Computed values

compound, space group, system, method, phonon frequency below which 50% of the heat is carried for a grain size of 100 nm [cm⁻¹], phonon frequency below which 90% of the heat is carried for a grain size of 100 nm [cm⁻¹]
Zn2Sc2O5, R3m, at 600 K, r2SCAN, 105, 283
Sr₂(CN₂)Cl₂, C2/m, temperature: 300 K, r2SCAN, 71, 145
Cu2GaAlS4, I-4, at 600 K, r2SCAN, 47, 81
MnOF, P4₁2₁2, temperature: 600 K, r2SCAN+U, 113, 260
MnSn2(BO3)2, C2/m, at 300 K, r2SCAN+U+rVV10, 50, 188
Na₂PtH₄, I4/mmm, temperature: 300 K, r2SCAN, 53, 152
LiNb₃O₈, C2/c, temperature: 300 K, r2SCAN, 68, 271
SrInF₅, C2/c, temperature: 300 K, r2SCAN, 69, 237
CaSb4Te7, P-3m1, at 300 K, r2SCAN+rVV10, 46, 115
La₃CuO₆, P2/m, temperature: 600 K, r2SCAN, 77, 374
Ga2SbP, P-4m2, at 600 K, r2SCAN+rVV10, 64, 138
MgAl2S4, R-3m, at 600 K, r2SCAN+rVV10, 110, 190
LaTi(PO₄)₂, C2, temperature: 600 K, r2SCAN+U, 79, 463
MgCdGe2As4, I-4, at 600 K, r2SCAN+rVV10, 47, 131
MgHf₂O₅, Cmcm, temperature: 300 K, r2SCAN, 79, 278
InAl2CrS6, C2/c, at 600 K, r2SCAN, 50, 215